Q: What does r2SCAN give for TaNb$_{2}$Sn (P4/mmm, No. 123)?
A: The convex hull distance ΔE$_{hull}$ is 58 meV/atom, the atomisation energy per atom is 6.15 eV per atom, the density of states at the Fermi energy is 0.69 per eV per atom, the unrenormalised electronic heat capacity coefficient is 6.52 mJ/(mol K²), the theoretical density is 10.73 g/cc and the DFT+SOC formation energy is -0.128 eV per atom.

Task: estimate the r2SCAN result for Ca2LaNiPt8 (R-3m).
Answer: convex hull distance ΔE$_{hull}$ 43 meV/atom, atomisation energy per atom 5.71 eV per atom, density of states at the Fermi energy 0.64 per eV per atom, unrenormalised electronic heat capacity coefficient 18.0 mJ/(mol K²), theoretical density 14.04 g/cc and DFT+SOC formation energy -0.830 eV per atom

Task: estimate the r2SCAN result for YCoAl (Pnma, No. 62).
Answer: convex hull distance ΔE$_{hull}$ 5 meV/atom, atomisation energy per atom 4.53 eV per atom, density of states at the Fermi energy 0.69 per eV per atom, unrenormalised electronic heat capacity coefficient 4.86 mJ/(mol K²) and theoretical density 5.26 g/cc

Q: What does r2SCAN give for Sc4C2ON (I-4m2)?
A: The convex hull distance ΔE$_{hull}$ is 89 meV/atom, the atomisation energy per atom is 6.55 eV per atom, the density of states at the Fermi energy is 0.36 per eV per atom, the unrenormalised electronic heat capacity coefficient is 6.80 mJ/(mol K²) and the theoretical density is 4.06 g/cc.

Task: estimate the r2SCAN result for In$_{6}$Ge$_{2}$IrO$_{8}$ (Fm$\bar{3}$m, No. 225).
Answer: convex hull distance ΔE$_{hull}$ 86 meV/atom, atomisation energy per atom 4.48 eV per atom, density of states at the Fermi energy 0.13 per eV per atom, unrenormalised electronic heat capacity coefficient 5.3 mJ/(mol K²), theoretical density 7.39 g/cc and DFT+SOC formation energy -1.421 eV per atom

Q: What does r2SCAN give for Mo$_{2}$RuPd (I4/mmm, No. 139)?
A: The convex hull distance ΔE$_{hull}$ is 71 meV/atom, the atomisation energy per atom is 5.39 eV per atom, the density of states at the Fermi energy is 0.51 per eV per atom, the unrenormalised electronic heat capacity coefficient is 4.76 mJ/(mol K²) and the theoretical density is 11.27 g/cc.

Task: estimate the r2SCAN result for Ti$_{2}$NbPt (P4$_{2}$/mmc, No. 131).
Answer: convex hull distance ΔE$_{hull}$ 6 meV/atom, atomisation energy per atom 6.02 eV per atom, density of states at the Fermi energy 0.65 per eV per atom, unrenormalised electronic heat capacity coefficient 6.16 mJ/(mol K²), theoretical density 9.72 g/cc and DFT+SOC formation energy -0.655 eV per atom

Q: What does r2SCAN give for dhcp palladium (Pd) (P6$_{3}$/mmc, No. 194)?
A: The convex hull distance ΔE$_{hull}$ is 14 meV/atom, the atomisation energy per atom is 4.09 eV per atom, the density of states at the Fermi energy is 1.31 per eV per atom, the unrenormalised electronic heat capacity coefficient is 3.08 mJ/(mol K²) and the theoretical density is 11.78 g/cc.
Measurements on Pd (Fm-3m) find a cohesive energy of 376 kJ/mol (0 K), a Sommerfeld coefficient of 9.4 mJ/(mol K²) and a density of 12 g/cm³ (near STP).

Task: estimate the r2SCAN result for Sc$_{3}$Mg$_{4}$Al (Immm, No. 71).
Answer: convex hull distance ΔE$_{hull}$ 29 meV/atom, atomisation energy per atom 2.95 eV per atom, density of states at the Fermi energy 0.68 per eV per atom, unrenormalised electronic heat capacity coefficient 12.88 mJ/(mol K²) and theoretical density 2.45 g/cc

Q: What does r2SCAN give for Rh$_{2}$PtAl (Cmmm, No. 65)?
A: The convex hull distance ΔE$_{hull}$ is 74 meV/atom, the atomisation energy per atom is 5.60 eV per atom, the density of states at the Fermi energy is 0.70 per eV per atom, the unrenormalised electronic heat capacity coefficient is 6.60 mJ/(mol K²), the theoretical density is 12.66 g/cc and the DFT+SOC formation energy is -0.559 eV per atom.

Q: What does r2SCAN give for Sc$_{3}$Mg$_{3}$In$_{2}$ (Pmmm, No. 47)?
A: The convex hull distance ΔE$_{hull}$ is 26 meV/atom, the atomisation energy per atom is 3.06 eV per atom, the density of states at the Fermi energy is 0.63 per eV per atom, the unrenormalised electronic heat capacity coefficient is 11.84 mJ/(mol K²) and the theoretical density is 4.08 g/cc.

Q: What does r2SCAN give for BaMgPdGa$_{2}$ (Imm2, No. 44)?
A: The convex hull distance ΔE$_{hull}$ is 91 meV/atom, the atomisation energy per atom is 3.25 eV per atom, the density of states at the Fermi energy is 0.41 per eV per atom, the unrenormalised electronic heat capacity coefficient is 4.80 mJ/(mol K²) and the theoretical density is 5.92 g/cc.

Task: estimate the r²SCAN+rVV10 result for In$_{5}$Ga$_{2}$Bi$_{5}$ (C2/m, No. 12).
Answer: convex hull distance ΔE$_{hull}$ 122 meV/atom, atomisation energy per atom 2.58 eV per atom, density of states at the Fermi energy 0.42 per eV per atom, unrenormalised electronic heat capacity coefficient 11.8 mJ/(mol K²), theoretical density 8.53 g/cc and DFT+SOC formation energy 0.088 eV per atom

Task: estimate the r2SCAN result for ScHfPt4Si2 (Amm2).
Answer: convex hull distance ΔE$_{hull}$ 7 meV/atom, atomisation energy per atom 6.47 eV per atom, density of states at the Fermi energy 0.28 per eV per atom, unrenormalised electronic heat capacity coefficient 5.28 mJ/(mol K²), theoretical density 13.86 g/cc and DFT+SOC formation energy -1.144 eV per atom

Q: What does r2SCAN give for Ni$_{2}$Pd$_{4}$Zn (C2/m, No. 12)?
A: The convex hull distance ΔE$_{hull}$ is 75 meV/atom, the atomisation energy per atom is 4.02 eV per atom, the density of states at the Fermi energy is 0.83 per eV per atom, the unrenormalised electronic heat capacity coefficient is 13.65 mJ/(mol K²) and the theoretical density is 10.63 g/cc.

Q: What does r2SCAN give for Pd8In2Sn (C2/m)?
A: The convex hull distance ΔE$_{hull}$ is 44 meV/atom, the atomisation energy per atom is 4.19 eV per atom, the density of states at the Fermi energy is 0.43 per eV per atom, the unrenormalised electronic heat capacity coefficient is 11.3 mJ/(mol K²), the theoretical density is 11.16 g/cc and the DFT+SOC formation energy is -0.471 eV per atom.

Q: What does r2SCAN give for La$_{2}$AgZn (Fm$\bar{3}$m, No. 225)?
A: The convex hull distance ΔE$_{hull}$ is 19 meV/atom, the atomisation energy per atom is 3.33 eV per atom, the density of states at the Fermi energy is 1.06 per eV per atom, the unrenormalised electronic heat capacity coefficient is 9.96 mJ/(mol K²) and the theoretical density is 6.86 g/cc.

Q: What does r2SCAN give for Y$_{5}$Ag$_{4}$In (P4/mmm, No. 123)?
A: The convex hull distance ΔE$_{hull}$ is 7 meV/atom, the atomisation energy per atom is 3.83 eV per atom, the density of states at the Fermi energy is 0.67 per eV per atom, the unrenormalised electronic heat capacity coefficient is 15.9 mJ/(mol K²) and the theoretical density is 6.75 g/cc.

Q: What does r2SCAN give for Y4GaSi3 (Pmm2)?
A: The convex hull distance ΔE$_{hull}$ is 4 meV/atom, the atomisation energy per atom is 5.04 eV per atom, the density of states at the Fermi energy is 0.49 per eV per atom, the unrenormalised electronic heat capacity coefficient is 9.28 mJ/(mol K²) and the theoretical density is 4.75 g/cc.

Q: What does r2SCAN give for Ca$_{3}$Au$_{2}$In (P4/mmm, No. 123)?
A: The convex hull distance ΔE$_{hull}$ is 32 meV/atom, the atomisation energy per atom is 3.31 eV per atom, the density of states at the Fermi energy is 0.53 per eV per atom, the unrenormalised electronic heat capacity coefficient is 7.56 mJ/(mol K²), the theoretical density is 6.95 g/cc and the DFT+SOC formation energy is -0.735 eV per atom.

Q: What does r2SCAN give for Sc$_{4}$Al$_{3}$Si (Pmm2, No. 25)?
A: The convex hull distance ΔE$_{hull}$ is 96 meV/atom, the atomisation energy per atom is 4.45 eV per atom, the density of states at the Fermi energy is 0.78 per eV per atom, the unrenormalised electronic heat capacity coefficient is 14.72 mJ/(mol K²) and the theoretical density is 2.94 g/cc.

Task: estimate the r2SCAN result for Sr$_{2}$Pd$_{4}$Zn$_{3}$Ga (P$\bar{4}$m2, No. 115).
Answer: convex hull distance ΔE$_{hull}$ 26 meV/atom, atomisation energy per atom 3.35 eV per atom, density of states at the Fermi energy 0.41 per eV per atom, unrenormalised electronic heat capacity coefficient 9.7 mJ/(mol K²) and theoretical density 7.32 g/cc

Q: What does r2SCAN give for Zr$_{2}$TeSe$_{2}$ (C2/c, No. 15)?
A: The convex hull distance ΔE$_{hull}$ is 86 meV/atom, the atomisation energy per atom is 5.08 eV per atom, the density of states at the Fermi energy is 0.57 per eV per atom, the unrenormalised electronic heat capacity coefficient is 6.70 mJ/(mol K²), the theoretical density is 6.26 g/cc and the DFT+SOC formation energy is -1.336 eV per atom.

Task: estimate the r2SCAN result for BaAg$_{2}$GaS$_{4}$ (I222, No. 23).
Answer: convex hull distance ΔE$_{hull}$ 7 meV/atom, atomisation energy per atom 3.78 eV per atom, density of states at the Fermi energy 0.43 per eV per atom, unrenormalised electronic heat capacity coefficient 8.08 mJ/(mol K²) and theoretical density 4.97 g/cc

Task: estimate the r2SCAN result for HgNi$_{2}$S$_{3}$ (P$\bar{3}$m1, No. 164).
Answer: convex hull distance ΔE$_{hull}$ 0.0 meV/atom, atomisation energy per atom 3.51 eV per atom, density of states at the Fermi energy 0.18 per eV per atom, unrenormalised electronic heat capacity coefficient 2.52 mJ/(mol K²), theoretical density 6.76 g/cc and DFT+SOC formation energy -0.402 eV per atom

Task: estimate the r2SCAN result for Fe$_{3}$RhIr (Cmcm, No. 63).
Answer: convex hull distance ΔE$_{hull}$ 19 meV/atom, atomisation energy per atom 5.49 eV per atom, density of states at the Fermi energy 0.70 per eV per atom, unrenormalised electronic heat capacity coefficient 8.30 mJ/(mol K²), theoretical density 11.66 g/cc and DFT+SOC formation energy -0.178 eV per atom

Q: What does r2SCAN give for Sc2MgP2 (P4/mbm)?
A: The convex hull distance ΔE$_{hull}$ is 129 meV/atom, the atomisation energy per atom is 4.53 eV per atom, the density of states at the Fermi energy is 0.11 per eV per atom, the unrenormalised electronic heat capacity coefficient is 1.35 mJ/(mol K²) and the theoretical density is 3.29 g/cc.

Q: What does r2SCAN give for LaScRuSi2 (I-4m2)?
A: The convex hull distance ΔE$_{hull}$ is 113 meV/atom, the atomisation energy per atom is 5.51 eV per atom, the density of states at the Fermi energy is 0.53 per eV per atom, the unrenormalised electronic heat capacity coefficient is 6.20 mJ/(mol K²) and the theoretical density is 5.81 g/cc.

Q: What does r2SCAN give for Ca4Zr3TaN8 (R-3m)?
A: The convex hull distance ΔE$_{hull}$ is 0.0 meV/atom, the atomisation energy per atom is 6.17 eV per atom, the density of states at the Fermi energy is 0.13 per eV per atom, the unrenormalised electronic heat capacity coefficient is 5.0 mJ/(mol K²), the theoretical density is 5.85 g/cc and the DFT+SOC formation energy is -1.695 eV per atom.

Task: estimate the r2SCAN result for CoPdAl$_{2}$ (P4/mmm, No. 123).
Answer: convex hull distance ΔE$_{hull}$ 54 meV/atom, atomisation energy per atom 4.68 eV per atom, density of states at the Fermi energy 0.24 per eV per atom, unrenormalised electronic heat capacity coefficient 2.24 mJ/(mol K²) and theoretical density 6.99 g/cc

Task: estimate the r2SCAN result for GdNiGe (Pnma).
Answer: convex hull distance ΔE$_{hull}$ 0.0 meV/atom, atomisation energy per atom 4.95 eV per atom, density of states at the Fermi energy 0.64 per eV per atom, unrenormalised electronic heat capacity coefficient 4.50 mJ/(mol K²) and theoretical density 8.87 g/cc

Task: estimate the r2SCAN result for Zr$_{2}$RuPt$_{3}$Si$_{4}$ (P$\bar{4}$m2, No. 115).
Answer: convex hull distance ΔE$_{hull}$ 40 meV/atom, atomisation energy per atom 6.32 eV per atom, density of states at the Fermi energy 0.31 per eV per atom, unrenormalised electronic heat capacity coefficient 7.4 mJ/(mol K²), theoretical density 10.19 g/cc and DFT+SOC formation energy -0.980 eV per atom